Calculated properties

According to r2SCAN+rVV10 with HSE06 band edges, orthorhombic Ba3P4(010) on cubic BaS(100) has a hole barrier from the film into the substrate of 1.75 eV and an electron barrier from the substrate into the film of -0.247 eV.
According to r2SCAN+rVV10 with HSE06 band edges, F-43m CdTe(110) on P4mm PbTiO3(100) has a hole barrier from the film into the substrate of 1.38 eV and an electron barrier from the substrate into the film of -0.19 eV.
According to r2SCAN+rVV10 with HSE06 band edges, rhombohedral GeSb2Te4(0001) on tetragonal Cu2CdSnTe4(101) has a hole barrier from the film into the substrate of 0.233 eV and an electron barrier from the substrate into the film of -0.0518 eV.
At the r2SCAN+rVV10 with HSE06 band edges level, tetragonal InGaP2(100) [zincblende (110)] on orthorhombic GeSe(001) shows a hole barrier from the film into the substrate of 0.06 eV and an electron barrier from the substrate into the film of 0.51 eV.
According to r2SCAN+rVV10 with HSE06 band edges, rhombohedral CaSnF6(01-12) on cubic GaP(110) has a hole barrier from the film into the substrate of -5.82 eV and an electron barrier from the substrate into the film of -0.06 eV.
At the r2SCAN+rVV10 with HSE06 band edges level, P63mc GaN(10-10) on P63mc ZnO(10-10) shows a hole barrier from the film into the substrate of 0.719 eV and an electron barrier from the substrate into the film of 1.40 eV. Experiment gives the interface of GaN with ZnO a valence band offset of 0.8 eV (GaN's edge is the higher, (0001) face, after Ar+ sputtering, metallic Ga clusters present) and a conduction band offset of 0.8 eV (GaN's edge is the higher, film, ZnO grown by plasma-enhanced MBE, XPS/UPS).
At the r2SCAN+rVV10 with HSE06 band edges level, rhombohedral LiRhO2(10-14) on cubic GaAs(110) shows a hole barrier from the film into the substrate of -0.930 eV and an electron barrier from the substrate into the film of 1.15 eV.
According to r2SCAN+rVV10 with HSE06 band edges, monoclinic Y2SiO5(11-1) on rhombohedral CaMgC2O6(10-14) has a hole barrier from the film into the substrate of 0.76 eV and an electron barrier from the substrate into the film of 0.13 eV.
At the r2SCAN+rVV10 with HSE06 band edges level, Pnnm OsP2(101) on P63/mmc LaSeF(10-10) shows a hole barrier from the film into the substrate of 0.49 eV and an electron barrier from the substrate into the film of -0.58 eV.
According to r2SCAN+rVV10 with HSE06 band edges, cubic ScPtSb(110) on monoclinic As2Se3(010) has a hole barrier from the film into the substrate of 1.29 eV and an electron barrier from the substrate into the film of 0.11 eV.
According to r2SCAN+rVV10 with HSE06 band edges, P42/ncm AuI(001) on I4/mmm Sr2TiO4(001) has a hole barrier from the film into the substrate of 0.609 eV and an electron barrier from the substrate into the film of -0.824 eV.
According to r2SCAN+rVV10 with HSE06 band edges, cubic ZnTe(110) on orthorhombic ZrO2(110), lattice match 2 has a hole barrier from the film into the substrate of 3.20 eV and an electron barrier from the substrate into the film of -0.270 eV.
According to r2SCAN+rVV10 with HSE06 band edges, cubic RbH(100) on tetragonal K2HgO2(001), lattice match 2 has a hole barrier from the film into the substrate of 0.338 eV and an electron barrier from the substrate into the film of 0.953 eV.
According to r2SCAN+rVV10 with HSE06 band edges, cubic GaAs(111)B on cubic AlP(111)A, lattice match 3 (remark: not checked against measurements) has a hole barrier from the film into the substrate of 1.30 eV.
At the r2SCAN+rVV10 with HSE06 band edges level, orthorhombic Ge2ON2(100) on orthorhombic ScAlN2(100) [wurtzite (11-20)] shows a hole barrier from the film into the substrate of -1.29 eV and an electron barrier from the substrate into the film of -1.05 eV.
At the r2SCAN+rVV10 with HSE06 band edges level, cubic CdTe(110) on rhombohedral KErTe2(10-14) (remark: 4f levels left out) shows a hole barrier from the film into the substrate of -0.435 eV and an electron barrier from the substrate into the film of -0.790 eV.
According to r2SCAN+rVV10 with HSE06 band edges, tetragonal CaMoO4(112) on tetragonal CaWO4(112), lattice match 3 has a hole barrier from the film into the substrate of -0.0990 eV and an electron barrier from the substrate into the film of -0.860 eV.
According to r2SCAN+rVV10 with HSE06 band edges, cubic AgBr(100) on cubic BaZrO3(100) has a hole barrier from the film into the substrate of 1.92 eV and an electron barrier from the substrate into the film of -0.819 eV.
At the r2SCAN+rVV10 with HSE06 band edges level, I4/mmm KrF2(112) on F-43m TiPtGe(110) shows a hole barrier from the film into the substrate of -3.82 eV and an electron barrier from the substrate into the film of -0.681 eV.
According to r2SCAN+rVV10 with HSE06 band edges, orthorhombic Ca3Ti2O7(110) on monoclinic TaON(100) has a hole barrier from the film into the substrate of -0.996 eV and an electron barrier from the substrate into the film of -0.0412 eV.
At the r2SCAN+rVV10 level, cubic CdS(110) on tetragonal CuAlTe2(110) shows a hole barrier from the film into the substrate of -1.58 eV.
According to r2SCAN+rVV10 with HSE06 band edges, Pnma GeS(100) on Fm-3m LaN(100) has a hole barrier from the film into the substrate of 0.10 eV and an electron barrier from the substrate into the film of 1.15 eV.
According to r2SCAN+rVV10 with HSE06 band edges, rhombohedral YOF(0001) on cubic CaF2(111) has a hole barrier from the film into the substrate of 2.80 eV and an electron barrier from the substrate into the film of -0.0318 eV.
According to r2SCAN+rVV10 with HSE06 band edges, Fm-3m KF(100) on P-43m Cu3NbS4(110), fit 2 has a hole barrier from the film into the substrate of -4.11 eV and an electron barrier from the substrate into the film of 1.71 eV.
According to r2SCAN+rVV10 with HSE06 band edges, trigonal HfS2(0001) on orthorhombic MgTi2O5(001) has a hole barrier from the film into the substrate of -0.68 eV and an electron barrier from the substrate into the film of -3.28 eV.
At the r2SCAN+rVV10 with HSE06 band edges level, trigonal Tm2O2S(0001) on tetragonal SrS2(100) (remark: 4f levels left out) shows a hole barrier from the film into the substrate of -1.38 eV and an electron barrier from the substrate into the film of 0.38 eV.
At the r2SCAN+rVV10 with HSE06 band edges level, cubic CdSe(110) on cubic PbSe(110) shows a hole barrier from the film into the substrate of -0.982 eV.
According to r2SCAN+rVV10 with HSE06 band edges, tetragonal K2MgH4(001) on cubic Ge(100) has a hole barrier from the film into the substrate of -3.60 eV and an electron barrier from the substrate into the film of 0.329 eV.
According to r2SCAN+rVV10 with HSE06 band edges, cubic BaS(100) on tetragonal NaMgAs(001) has a hole barrier from the film into the substrate of -1.18 eV and an electron barrier from the substrate into the film of 0.130 eV.
At the r2SCAN+rVV10 with HSE06 band edges level, orthorhombic SrSnO3(001) on tetragonal CuInS2(110) shows a hole barrier from the film into the substrate of -2.38 eV and an electron barrier from the substrate into the film of 0.00199 eV.
At the r2SCAN+rVV10 level, P-4m2 Ga2AsP(001) [zincblende (100)] on F-43m GaP(100), fit 2 (remark: not checked against measurements) shows a hole barrier from the film into the substrate of 0.29 eV and an electron barrier from the substrate into the film of -0.10 eV.
According to r2SCAN+rVV10, tetragonal Si3Ge(110) [diamond structure (100)] on tetragonal ZnSiAs2(100), lattice match 3 (remark: not checked against measurements) has a hole barrier from the film into the substrate of -0.07 eV and an electron barrier from the substrate into the film of -0.94 eV.